When AgNiS2 (space group P63/mmc) is calculated with MACE-MPA-0 (machine-learned potential), the volume of the conventional unit cell (Z = 2) is 143.1 Å³. We ran DFT-r2SCAN on triclinic Sc5InSb2Te4 (space group No. 1) and found that its cell volume V (Z = 1) is 323.6 Å³.